Simulation summary

* orthorhombic TlCuHfS₃ (No. 63), (010) facet, terminated by Tl over 2 S: DFT (r2SCAN) specific surface energy 0.24 J m-2
* monoclinic CsCN₅ (No. 14), (011) facet, terminated by N over CsN: DFT (r2SCAN) specific surface energy 0.17 J m-2
* Ti5N4 (I4/m), (001) surface: DFT (r2SCAN) specific surface energy 1.57 J m-2
* β-Au₂Al, (010) facet, terminated by Au over Al: DFT (r2SCAN) specific surface energy 1.16 J m-2